CaSe₂ (I4/mcm, no. 140) was studied in DFT-r2SCAN, where its vibrational contribution to the entropy at 50 K equals 12.9 J/(mol K), its vibrational contribution to the entropy at 100 K equals 40.8 J/(mol K), its vibrational contribution to the entropy at 200 K equals 83.4 J/(mol K), its vibrational contribution to the entropy at 298 K equals 111.3 J/(mol K), its vibrational contribution to the entropy at 600 K equals 162.3 J/(mol K) and its vibrational contribution to the entropy at 1000 K equals 200.4 J/(mol K). GaZn₂Au₂ (Pmmn, no. 59) was studied in DFT-r2SCAN, where its energy above the ground-state hull equals 40 meV/atom, its cohesive energy equals 2.70 eV per atom, its DOS at the Fermi level equals 0.29 per eV per atom, its unrenormalized Sommerfeld coefficient γ_0 equals 3.45 mJ/(mol K²), its D_calc equals 11.26 g/cm³ and its heat of formation with spin-orbit effects included equals -0.193 eV per atom. AlHf₂Si₃ (Amm2, no. 38) was studied in DFT-r2SCAN, where its energy above the ground-state hull equals 13 meV/atom, its cohesive energy equals 5.61 eV per atom, its DOS at the Fermi level equals 0.24 per eV per atom, its unrenormalized Sommerfeld coefficient γ_0 equals 3.36 mJ/(mol K²), its D_calc equals 7.86 g/cm³ and its heat of formation with spin-orbit effects included equals -0.561 eV per atom. Within r2SCAN+rVV10, Ba5SrAs4 (Immm) is found to have an energy above the ground-state hull of 106 meV/atom, a cohesive energy of 3.78 eV per atom, a DOS at the Fermi level of 0.02 per eV per atom, an unrenormalized Sommerfeld coefficient γ_0 of 0.5 mJ/(mol K²) and a D_calc of 4.36 g/cm³.